Calculated properties

crystal; space group; functional; (ρλ)_max (worst transport axis) [×10⁻¹⁶ Ω m²]
ordered Zr0.5Ti0.5B2; Immm, No. 71; r2SCAN; 25.0